DFT results

When RuNi [P4/nmm, No. 129] is calculated with GGA-PBE, the unit cell volume is 49.76 Å³ and the number of formula units Z is 2.